First-principles data

crystal & symmetry & method & electrons per atom (filled shells, Pd 4d) & band centre from the Fermi level (filled shells, Pd 4d) [eV] & electrons per atom (filled shells, Al 3p) & band centre from the Fermi level (filled shells, Al 3p) [eV] \\
\hline
Al9 Mg3 Pd2 & Immm, No. 71 & r2SCAN & 9.3 & -4.28 & 2.5 & -3.64 \\